β-tungsten disilicide | DFT-r2SCAN | volume of the conventional unit cell 120.2 Å³ | number of atoms in the cell 9
TiV3 (space group P4/mmm, No. 123) | DFT-PBEsol | unit cell volume 54.99 Å³ | number of atoms in the cell 4 | volume per atom 13.75 Å³
Th3RuTe2 (space group Cmcm, No. 63) | r²SCAN+rVV10 | volume of the unit cell 657.4 Å³ | number of formula units Z 4
scacchite (manganese chloride) | DFT-r2SCAN | unit-cell volume (hexagonal axes, 9 atoms) 213.8 Å³
tricobalt phosphide (space group Pnma, No. 62) | DFT-r2SCAN | unit cell volume 172.6 Å³ | number of formula units Z 4 | volume per atom 10.79 Å³
BaSb2B2O7 (space group R32, No. 155) | PBEsol+D3(BJ) | volume of the unit cell (hexagonal axes, 36 atoms) 482.1 Å³ | volume per atom 13.39 Å³
BeSiSb2 (space group I-42d, No. 122) | DFT-PBEsol | unit cell volume (16 atoms) 388.3 Å³
SnMgO2 (space group P4mm, No. 99) | DFT (LDA) | unit cell volume (4 atoms) 66.53 Å³
Ta3As5 (space group Cmcm, No. 63) | MS-B86bl | conventional cell volume 594.6 Å³ | number of formula units Z 4
InSiTe3 (space group R-3, No. 148) | DFT-r2SCAN | unit cell volume (hexagonal axes) 987.0 Å³ | number of atoms in the cell 30
BaNi2Si (space group P63/mmc, No. 194) | HISS | conventional cell volume 154.9 Å³ | number of atoms in the cell 8
PtGe2Se6 (space group C2/m, No. 12) | r²SCAN+D4 | unit cell volume 412.0 Å³ | number of formula units Z 2
Ta2Pt2GaAl (space group P-4m2, No. 115) | DFT-r2SCAN | unit cell volume 109.4 Å³ | number of atoms in the cell 6 | volume per atom 18.24 Å³
magnesium dititanate (space group C2/c, No. 15) | r²SCAN+U | unit-cell volume (Z = 4) 337.9 Å³
tantalum triselenide (space group P21/m, No. 11) | rev-vdW-DF2 | unit cell volume 349.3 Å³ | number of atoms in the cell 16
Nb2Br5Cl3 (space group Cm) | PBE+D3(BJ) | unit cell volume (20 atoms) 546.2 Å³ | volume per atom 27.31 Å³